monoclinic ZrCl2 (C2/m)
functional: r2SCAN+D4
volume of the unit cell: 273.4 Å³
number of formula units Z: 4
volume per atom: 22.78 Å³

rhombohedral Ca2SnAsS6O24 (R3)
functional: r2SCANh
unit cell volume (hexagonal axes, 204 atoms): 2944 Å³

monoclinic Cd6SSe4Te (C2)
functional: PET-MAD-S 1.6 (machine-learned potential)
unit-cell volume: 701.2 Å³
number of formula units Z: 2
volume per atom: 29.22 Å³

trigonal AlGeS3 (P-31m)
functional: HSE06+D3
unit cell volume (10 atoms): 204.8 Å³

AgReO4 (I41/a)
functional: PBEsol
volume of the conventional unit cell: 322.9 Å³
number of atoms in the cell: 24

orthorhombic Cd2PbZnSTe3 (Amm2)
functional: r2SCAN
unit cell volume (16 atoms): 485.9 Å³

monoclinic Zr3MoVRuSi3 (Pm)
functional: PBEsol
conventional cell volume (9 atoms): 143.9 Å³

hexagonal Sc3IrIn3Si2 (P-62m)
functional: r2SCAN
cell volume V (9 atoms): 175.8 Å³
volume per atom: 19.53 Å³